Simulation summary

Q: What does r²SCAN give for Ca2Cu9Au (P-6m2)?
A: The electrical resistivity of a square nanowire 8 nm wide at 300 K (r2SCAN) is 12.0 μΩ-cm.